Simulation summary

SevenNet-0 (machine-learned potential) gives Co2P (Fm-3m) a volume of the unit cell of 138.3 Å³ and a number of atoms in the cell of 12.

MACE-MPA-0 (machine-learned potential) gives CaCuRuGe2 (I-4m2) a cell volume (Z = 2) of 178.9 Å³.

DFT (r2SCAN) gives tetragonal In6LaPt (#123) a unit cell volume (8 atoms) of 201.6 Å³ and a volume per atom of 25.20 Å³.

DFT (r2SCAN) gives hexagonal AgCu2 (#194) a conventional cell volume (Z = 2) of 82.59 Å³.

DFT (r2SCAN) predicts that monoclinic AgCuO2Pd (#12) has a volume of the conventional unit cell of 1030 Å³ and a number of formula units Z of 16.

PW91 gives rhombohedral thallium bismuth disulfide (#166) a unit cell volume (hexagonal axes) of 331.6 Å³ and a number of formula units Z of 3.

DFT-PBEsol gives rhombohedral Al4Ga3NP6 (#160) a volume of the unit cell (hexagonal axes, 42 atoms) of 799.5 Å³ and a volume per atom of 19.03 Å³.

hybrid DFT (HSE06) predicts that orthorhombic AlCuScSn (#47) has a unit cell volume of 72.04 Å³ and a number of atoms in the cell of 4.

r2SCAN+rVV10 gives cubic BrI3Na4 (#221) a unit cell volume of 249.0 Å³, a number of formula units Z of 1 and a volume per atom of 31.13 Å³.

DFT (r2SCAN) gives trigonal Ac2Al2BaO9Ti (#156) a unit cell volume of 178.9 Å³ and a number of formula units Z of 1.

DFT-PBE gives hexagonal uranium monoarsenide (#194) a unit-cell volume of 100.3 Å³ and a number of formula units Z of 2.

r2SCAN+rVV10 gives rhombohedral AlBiTeZn (#160) a unit cell volume (hexagonal axes, Z = 3) of 360.4 Å³.

DFT-PBE gives trigonal AuGaS2 (#156) a conventional cell volume (4 atoms) of 89.18 Å³.

PET-OMat-S (machine-learned potential) predicts that cubic Ag4MgSc (#216) has a unit-cell volume (24 atoms) of 474.2 Å³.

DFT-PBEsol predicts that monoclinic CrMnP8 (#5) has a unit cell volume of 292.5 Å³ and a number of formula units Z of 2.

PET-MAD-S 1.6 (machine-learned potential) predicts that FrCsTiCl6 (F-43m) has a unit-cell volume (36 atoms) of 1088 Å³.

DFT (r2SCAN) predicts that hexagonal La3O5Rb (#186) has a unit-cell volume of 330.5 Å³ and a number of formula units Z of 2.

DFT (r2SCAN) gives rhombohedral lanthanum zinc titanate (#148) a volume of the conventional unit cell (hexagonal axes, 30 atoms) of 368.5 Å³.

MACE-MPA-0 (machine-learned potential) gives HfMoN2 (Pmmn) a volume of the conventional unit cell (Z = 2) of 87.60 Å³.

r2SCAN+rVV10 gives trigonal B2K3Nb3O12 (#157) a unit cell volume (20 atoms) of 262.6 Å³.

DFT (r2SCAN) predicts that BaSrNbTiO6 (P4/nmm) has a volume of the conventional unit cell of 259.0 Å³ and a number of atoms in the cell of 20.

r2SCAN+rVV10 gives orthorhombic MnTi3 (#71) a unit cell volume (Z = 2) of 120.2 Å³.

r2SCAN+rVV10 gives triclinic LiC3H2N7·H2O (#2) a cell volume V (32 atoms) of 307.5 Å³.

DFT-PBEsol gives ScAl2Ga2N5 (R3m) a volume of the conventional unit cell (hexagonal axes) of 346.8 Å³ and a number of formula units Z of 3.

DFT-PBE gives Hf4Co2C (Fd-3m) a cell volume V (112 atoms) of 1773 Å³.

DFT (r2SCAN) predicts that tetragonal Ca3Pd13Sb2 (#139) has a volume of the unit cell (36 atoms) of 640.1 Å³.

DFT (r2SCAN) gives tetragonal NTaW2 (#129) a cell volume V of 106.4 Å³ and a number of atoms in the cell of 8.

DFT-PBE predicts that tetragonal MoO6Te (#99) has a conventional cell volume of 112.1 Å³ and a number of formula units Z of 1.

GAM gives TaPt (Pm-3m) a unit cell volume (Z = 1) of 34.10 Å³.

MACE-MPA-0 (machine-learned potential) predicts that rhombohedral N3TaW2 (#155) has a unit-cell volume (hexagonal axes) of 182.8 Å³ and a number of formula units Z of 3.

DFT-PBE gives monoclinic Na3O4Ru (#13) a conventional cell volume of 193.6 Å³ and a number of formula units Z of 2.

DFT-PBEsol gives Hf5C4O (Immm) a unit-cell volume (Z = 2) of 242.9 Å³.